DFT results

1. La2Rh4CuSn3 (P-4m2), neutral La vacancy, 30-atom cell: HSEsol electronic density of states near the Fermi level (within about 0.4 eV) 0.425 states/eV per atom
2. Zr₂BTe (P6₃/mmc): r²SCAN electronic density of states near the Fermi level (within about 0.4 eV) 0.415 states/eV per atom
3. CsCl-type CoSi: r2SCAN+rVV10 electronic density of states near the Fermi level (within about 0.4 eV) 0.492 states/eV per atom, spin polarization ratio near the Fermi energy -64.37 %, largest on-site spin moment 0.961 μ_B
4. TiSi₂ (C2/c), Nb dopant on a Ti site, substituted fraction x = 1/10: HSE electronic density of states near the Fermi level (within about 0.4 eV) 0.230 states/eV per atom
5. SrPd4Si2 (P42/mnm), neutral Sr vacancy, 28-atom cell: r²SCAN electronic density of states near the Fermi level (within about 0.4 eV) 0.409 states/eV per atom
6. In2TeN (P4/mmm): WC electronic density of states near the Fermi level (within about 0.4 eV) 0.297 states/eV per atom
7. CoCrFeO₄ (Imma), Pb dopant on a Fe site, substituted fraction x = 1/4: GGA-PBEsol (remark: not the ground state) electronic density of states near the Fermi level (within about 0.4 eV) 0.521 states/eV per atom, spin polarization ratio near the Fermi energy -39.82 %, net spin magnetic moment per cell 23.24 μ_B, largest on-site spin moment 3.325 μ_B
8. Cs₂Lu₂Bi₂S (I4/mmm): HSE electronic density of states near the Fermi level (within about 0.4 eV) 0.216 states/eV per atom
9. SrCa3Ag4 (Pmm2), neutral Sr vacancy, 32-atom cell: GGA-PBEsol electronic density of states near the Fermi level (within about 0.4 eV) 0.543 states/eV per atom
10. Sc₄BiSe₃ (Pmmm): r2SCAN+SOC electronic density of states near the Fermi level (within about 0.4 eV) 0.584 states/eV per atom
11. MgScZr (P4/nmm), neutral O interstitial, 24-atom cell: OFR2 electronic density of states near the Fermi level (within about 0.4 eV) 0.902 states/eV per atom
12. ZrSe₂ (P4/nmm): GGA-PBEsol electronic density of states near the Fermi level (within about 0.4 eV) 0.194 states/eV per atom